Crystal	Symmetry	System	Method	Calculated band gap [eV]	expt.
CuHf2Ge2	C2/m, monoclinic	-	DFT-r2SCAN	0.00	-
inverse weberite MnGaF5·2H2O	-	-	DFT-HSE06	5.01	-
LaCoN2	P4/nmm	-	DFT-r2SCAN	0.00	-
Tl3Na2I3Br2	I4/mmm, tetragonal	-	DFT-HSE06	2.92	-
NiRuMo2	I4/mmm, tetragonal	-	HISS+SOC	0.00	-
ordered ZnIn1.5Ga4.5	Immm, orthorhombic	-	DFT-r2SCAN	0.00	-
CuNi4La2Si3	P-4m2, tetragonal	(110) biaxial strain, ε = -1%	DFT (LDA)	0.00	-
Na2PdBr2Cl2	Cmce	-	r²SCAN+rVV10	1.25	-
Ag2UO8Se2	P2_1/c, monoclinic	-	DFT-HSE06	3.27	-
Heusler SnFe2Ti	-	-	DFT-HSE06	1.66	-
TiSi39C40	Pm, monoclinic	-	DFT-HSE06	2.99	-
Zn3CaMgO5	Imm2, orthorhombic	-	DFT-HSE06	3.10	-
Pt2Pd6Mo	C2/m, monoclinic	-	DFT-r2SCAN	0.00	-
KO4Cl	I-42m, tetragonal	-	DFT-HSE06	7.74	KO4Cl (Pnma): band gap 6.0 eV (approximate value)
Hf4CO	P2_1/c, monoclinic	-	DFT-r2SCAN	0.00	-
Mo3WGa3Se11	P321, trigonal	-	DD-r²SCANH with spin-orbit coupling	1.69	-
ZnCrAs2O7	P21/c	-	DFT-HSE06	2.14	-
Zn2GaPN4	I-4	+1% biaxial strain in the (001) plane	M06-SX	4.19	-
FeTa4P	P4/mcc, tetragonal	(001) biaxial strain, ε = -2.4%	SOGGA	0.00	-
ZnPdLa	Pnma, orthorhombic	-1% strain applied along the [001] axis	DFT-HSE06	0.00	-
ZnLaSi	P6_3/mmc, hexagonal	-	HSE12s	0.00	-
orthorhombic MgSiN2	Pna21	start: r²SCAN	GW (G0W0@r²SCAN)	6.30	band gap 5.6 eV (X-ray emission and absorption)
AgAuF4	Immm	-	r²SCAN+rVV10	1.77	-
In2MgI6	R3, rhombohedral	-	r²SCAN+rVV10	1.31	-